First-principles data

SnIn9Y2 (P4/mmm, no. 123) by r²SCAN -> worst-axis resistivity scaling figure of merit ρ0 × λ 14.3 ×10⁻¹⁶ Ω m²
AlGeSe (R-3m, no. 166) by HSE -> theoretical Eg 1.4 eV
SnMnO3 (R3c, no. 161) by HSE -> HSE06 mean altermagnetic band splitting 0.0352 eV
ScNdSb (I4/mmm, no. 139) by r2SCAN+rVV10 -> antimony 5p occupation number per atom 3.8, EF-referenced center of mass of the occupied Sb 5p partial DOS -3.08 eV
Cu4SrAsP2 (P4/mmm, no. 123) by r²SCAN -> mean atoms-in-molecules (AIM) charge on Sr 1.38 e, mean atoms-in-molecules (AIM) charge on Cu 0.23 e, mean atoms-in-molecules (AIM) charge on As -0.67 e, mean atoms-in-molecules (AIM) charge on P -0.81 e
(021) ZrCa2O4 surface (Pmc21, no. 26) by r²SCAN -> specific surface energy 1.3 J m-2
Ti2PS10 (P21212) by r2SCAN+rVV10 -> mean atoms-in-molecules (AIM) charge on Ti 1.77 e, mean atoms-in-molecules (AIM) charge on P 1.60 e, mean atoms-in-molecules (AIM) charge on S -0.51 e
SnHgAg2Se2S2 (Fmm2, no. 42) by r2SCAN+rVV10 -> average phonon frequency of the Ag atoms 71 1/cm, average phonon frequency of the Hg atoms 54 1/cm, average phonon frequency of the Sn atoms 138 1/cm, average phonon frequency of the Se atoms 144 1/cm, average phonon frequency of the S atoms 242 1/cm
Hf4Ni2AsP (Pm) by r²SCAN -> ħω_p 2.99 eV, r.m.s. Fermi speed 3.30 ×10⁵ m/s, ρλ 20.4 ×10⁻¹⁶ Ω m², smallest principal plasma frequency 1.79 eV, maximum plasma energy ħω_p 4.30 eV, resistivity × MFP along the best axis 11.1 ×10⁻¹⁶ Ω m²
BaMgAu5Si2 (P4/mmm) by r²SCAN -> Ba 5d projected DOS at the Fermi level (states/eV per Ba atom) 0.48, Au 5d projected DOS at the Fermi level (states/eV per Au atom) 0.064, Si 3p projected DOS at the Fermi level (states/eV per Si atom) 0.40
Al2GaTe3 (C2/m, no. 12) by r2SCAN+rVV10 shifted to the HSE06 gap -> theoretical absorption onset relative to the band gap 0.27 eV, threshold energy for direct absorption of 10 per micrometer 2.95 eV, direct absorption coefficient at 589 nm 0.62 per μm, η_max of an ideal 0.5 μm thick solar cell (direct transitions only) 17.3 %
a-Al0.63Li0.27B0.1O1.23 by r2SCAN+rVV10 (remark: a learned potential made the glass) -> density (d) 2.732 g/cm^3, Young modulus 118.384 GPa, mean number of nearest neighbours around a cation 4.157, mean bond distance 1.818 Å, formation energy E_f -2.985 eV per atom
UBr2F (R3m, no. 160) by r2SCAN+rVV10 -> electric field gradient Vzz at F -4.82 ×10²¹ V/m², η of the EFG at F 0.01
Ti5Te4 (I4/m) by r²SCAN -> fully quasi-harmonic mean linear thermal expansivity at room temperature computed with r2SCAN 17.3 10⁻⁶/K, absolute ratio of negative- to positive-Grüneisen mode contributions to thermal expansion at room temperature, calculated with r²SCAN 0.00 %, minimum eigenvalue of the thermal expansion tensor at room temperature calculated with r2SCAN 10.5 10⁻⁶/K, largest principal value of the r²SCAN thermal expansion tensor at room temperature 25.8 10⁻⁶/K
AgK2I3 (Pnma, no. 62) by HSE -> theoretical Eg 3.8 eV
WHfS2Se2 (P-3m1, no. 164) by r2SCAN+rVV10 -> stiffness matrix element C33 44.12 GPa, stiffness matrix element C44 15.66 GPa, isotropic Poisson ratio (VRH) 0.192